Compound  Method  Relative energy ΔE vs. the lonsdaleite-type polymorph [meV atom⁻¹]
c-Si  rSCAN  -13.04